Calculations on InAl₃Sc₂Te₈ (No. 12) with BLYP (remark: doubtful: it includes the strain energy of another functional's geometry) yield a formation energy referenced to the Imma phases of ScIn₂Te₄ and ScAl₂Te₄ of 1.729 meV atom⁻¹.